Simulation summary

Calculations on FeAgGa (space group P4/nmm, tetragonal) with r²SCAN yield an optical reflectivity R at 450 nm of 48 %, an optical reflectivity R at 550 nm of 49 %, an optical reflectivity R at 633 nm of 53 % and an optical reflectivity R at 650 nm of 52 %.
Calculations on ordered Ca₃In₀.₅Ga₀.₅ (space group I4/mmm, tetragonal) with r²SCAN yield an optical reflectivity R at 450 nm of 46 %, an optical reflectivity R at 550 nm of 67 %, an optical reflectivity R at 633 nm of 74 % and an optical reflectivity R at 650 nm of 75 %.
Calculations on ScCo2RhC (space group P4/mmm) with r²SCAN yield an optical reflectivity R at 450 nm of 51 %, an optical reflectivity R at 550 nm of 51 %, an optical reflectivity R at 633 nm of 50 % and an optical reflectivity R at 650 nm of 51 %.
Calculations on Nb₅Si₃ (space group I4/mcm, tetragonal) with r²SCAN yield an optical reflectivity R at 450 nm of 51 %, an optical reflectivity R at 550 nm of 53 %, an optical reflectivity R at 633 nm of 57 % and an optical reflectivity R at 650 nm of 57 %.
With r²SCAN, we obtain for Zr₂Rh₃Ge (space group P6₃/mmc, hexagonal) an optical reflectivity R at 450 nm of 56 %, an optical reflectivity R at 550 nm of 61 %, an optical reflectivity R at 633 nm of 63 % and an optical reflectivity R at 650 nm of 64 %.
With r²SCAN, we obtain for V₄W₄Mo (space group I4/mmm, tetragonal) an optical reflectivity R at 450 nm of 56 %, an optical reflectivity R at 550 nm of 56 %, an optical reflectivity R at 633 nm of 59 % and an optical reflectivity R at 650 nm of 60 %.
With r²SCAN, we obtain for Sc2Ni2Rh4P (space group I4/mmm) an optical reflectivity R at 450 nm of 50 %, an optical reflectivity R at 550 nm of 59 %, an optical reflectivity R at 633 nm of 61 % and an optical reflectivity R at 650 nm of 61 %.
Calculations on Ca₃Rh₂Pd₂As₄ (space group P-3m1, trigonal) with r²SCAN yield an optical reflectivity R at 450 nm of 45 %, an optical reflectivity R at 550 nm of 49 %, an optical reflectivity R at 633 nm of 45 % and an optical reflectivity R at 650 nm of 45 %.
With r²SCAN, we obtain for In₄SnBi (space group Pmma, orthorhombic) an optical reflectivity R at 450 nm of 83 %, an optical reflectivity R at 550 nm of 82 %, an optical reflectivity R at 633 nm of 80 % and an optical reflectivity R at 650 nm of 80 %.
Calculations on ordered Mn₂In₀.₅Ga₀.₅C (space group P-6m2, hexagonal) with r²SCAN yield an optical reflectivity R at 450 nm of 47 %, an optical reflectivity R at 550 nm of 55 %, an optical reflectivity R at 633 nm of 54 % and an optical reflectivity R at 650 nm of 54 %.
Calculations on Mg₃Pd₂In₄ (space group C2/m, monoclinic) with r²SCAN yield an optical reflectivity R at 450 nm of 70 %, an optical reflectivity R at 550 nm of 71 %, an optical reflectivity R at 633 nm of 71 % and an optical reflectivity R at 650 nm of 72 %.
With r²SCAN, we obtain for Rh₂IrZn₉ (space group P-1, triclinic) an optical reflectivity R at 450 nm of 49 %, an optical reflectivity R at 550 nm of 53 %, an optical reflectivity R at 633 nm of 55 % and an optical reflectivity R at 650 nm of 56 %.